Simulation summary

Formula; Space group; System; Method; Remark; Result
Co8C3N; C2/m; -; OFR2; -; density of states within about 0.4 eV of the Fermi level 1.004 states/eV per atom
CuAl2-type NiTa₂; I4/mcm, no. 140; arsenic substitutional on nickel, site fraction 1/8; DFT-r2SCAN; -; density of states within about 0.4 eV of the Fermi level 0.783 states/eV per atom
hexagonal ordered ZrSe₁.₅Te₀.₅; P6̄m2, no. 187; lattice fixed to that of Nb₂Se₃Te; r2SCAN+rVV10; -; density of states within about 0.4 eV of the Fermi level 0.491 states/eV per atom
trigonal Co₃Fe₂Ge; P3̄m1, no. 164; neutral cobalt on the iron site, 36-atom supercell; DFT-PBEsol; doubtful; "density of states within about 0.4 eV of the Fermi level 0.911 states/eV per atom; spin polarisation near the Fermi level -53.77 %"
tetragonal ordered ZrIn₀.₅Al₀.₅; I4/mmm, no. 139; iron substitutional on aluminum, site fraction 1/8; DFT-r2SCAN; -; "density of states within about 0.4 eV of the Fermi level 0.680 states/eV per atom; spin polarisation near the Fermi level -2.41 %; largest spin moment on one atom 2.991 μB"
orthorhombic Al₂Ir; Cmcm, no. 63; -; DFT-r2SCAN; -; density of states within about 0.4 eV of the Fermi level 0.201 states/eV per atom
L12 Rh₃Nb; -; tantalum substitutional on rhodium, Ta doping level: 16.7%; DFT-HSE06; -; density of states within about 0.4 eV of the Fermi level 0.487 states/eV per atom
tetragonal Fe₂MnScC; P4/mmm, no. 123; phosphorus substitutional on carbon, site fraction 1/8; DFT-r2SCAN; -; "density of states within about 0.4 eV of the Fermi level 0.677 states/eV per atom; spin polarisation near the Fermi level -41.49 %; net spin moment of the cell 36.97 μB; largest spin moment on one atom 3.336 μB"
tetragonal VLiO₂; I4₁/amd, no. 141; -; DFT-r2SCAN; -; "density of states within about 0.4 eV of the Fermi level 0.419 states/eV per atom; largest spin moment on one atom 1.546 μB"
ZnOsF6; R-3; Bi substituting for Os, 1 in 4; DFT-PBEsol; -; "density of states within about 0.4 eV of the Fermi level 0.363 states/eV per atom; spin polarisation near the Fermi level -99.78 %; net spin moment of the cell 7 μB; largest spin moment on one atom 1.294 μB"
orthorhombic silver gallium ditelluride; Amm2, no. 38; lattice fixed to that of AgAlTe₂; WC; -; density of states within about 0.4 eV of the Fermi level 0.282 states/eV per atom
SnGeC4; P3m1; -; DFT-PBEsol; -; density of states within about 0.4 eV of the Fermi level 0.241 states/eV per atom
orthorhombic Ni₉PtCo₂Fe₄; Pmmm, no. 47; gallium substitutional on nickel (site 2 of 5), Ga doping level: 11.1%; r2SCAN+rVV10; -; "density of states within about 0.4 eV of the Fermi level 0.581 states/eV per atom; spin polarisation near the Fermi level -51.51 %; net spin moment of the cell 21.54 μB; largest spin moment on one atom 3.225 μB"
Np4SO3; Pm-3m; Ta substituting for Np (next to 4 O and 2 S), 25% Ta; DFT-PBEsol; doubtful; "density of states within about 0.4 eV of the Fermi level 1.748 states/eV per atom; spin polarisation near the Fermi level 67.82 %"
Pt3CuNiAl3; I4mm; -2% biaxial strain in the (100) plane; DFT-PBEsol; -; "density of states within about 0.4 eV of the Fermi level 0.444 states/eV per atom; energy relative to the unstrained cell 9.525 meV/atom; mean in-plane stress, positive in tension -5.257 GPa"
tetragonal PdUSb₂; P4/nmm, no. 129; (001)-plane biaxial strain: +3%, cell clamped out of plane; DFT-r2SCAN; -; "density of states within about 0.4 eV of the Fermi level 0.690 states/eV per atom; largest spin moment on one atom 2.394 μB"
rhombohedral Al₂Ga₂Rh₃; R3̄m, no. 166; -; DFT-HSE06; -; density of states within about 0.4 eV of the Fermi level 0.339 states/eV per atom
tetragonal Cu₄Nb₅Si₄; I4/m, no. 87; -; WC; -; density of states within about 0.4 eV of the Fermi level 0.342 states/eV per atom
AlB2-type scandium diboride; -; -; DFT-PBEsol; -; "density of states within about 0.4 eV of the Fermi level 0.295 states/eV per atom; Drude plasma energy (mean over directions) 5.686 eV; Drude plasma energy (in the basal plane) 5.818 eV; Drude plasma energy (along c) 5.412 eV; resistivity times mean free path, ρλ (mean over directions) 9.602 10⁻¹⁶ Ω m²; resistivity times mean free path, ρλ (in the basal plane) 9.071 10⁻¹⁶ Ω m²"
trigonal Cu₂₃ZnZr₃Mg₉; P31m, no. 157; -; HISS; -; density of states within about 0.4 eV of the Fermi level 0.331 states/eV per atom
monoclinic Ga₂PtMgSr; C2, no. 5; calcium substitutional on strontium, site fraction 1/5; DFT-PBEsol; -; density of states within about 0.4 eV of the Fermi level 0.502 states/eV per atom
monoclinic Nb₂ScMgN₄; P2/m, no. 10; carbon substitutional on nitrogen (next to 2 Mg, 3 Nb and 1 Sc), site fraction 1/16; DFT-PBEsol; doubtful: the cells may differ in a second way, such as a distortion that only some of them made, so their differences needn't come from the stated change; density of states within about 0.4 eV of the Fermi level 0.260 states/eV per atom
orthorhombic ordered Ba₀.₅Ca₀.₅ZnSn; Imm2, no. 44; under an applied pressure of 4 GPa; DFT-PBEsol; doubtful: it relaxed to a cell whose proportions differ from the given one's by over 8%; density of states within about 0.4 eV of the Fermi level 0.290 states/eV per atom
hexagonal tantalum(IV) carbide; P6̄2m, no. 189; -; TM; -; density of states within about 0.4 eV of the Fermi level 0.524 states/eV per atom